Simulation summary

r2SCAN+D3(BJ) predicts that SnMo3S2Se6 (P-6m2) has a N(E) within ~0.4 eV of EF of 0.187 states/eV per atom.